r²SCAN + spin-orbit coupling run on rhombohedral Sb2TeS2 in R-3m (remark: The undoped crystal's own electrons and holes change the coefficient by 10 μV/K or more up to 10¹⁸ per cm³ at 600 K and up to 10¹⁹ at 900 K, and the second set's often at heavier doping and lower temperature too. Those values, of which some even have their sign reversed, hang on the gap, and on giving electrons and holes the same relaxation time. r2SCAN usually makes a gap too narrow. HSE06 gives these bands a gap of 1.08 eV) finished: intrinsic electron or hole concentration at 600 K = 5.4e+16 cm^-3, intrinsic electron or hole concentration at 900 K = 1.8e+18 cm^-3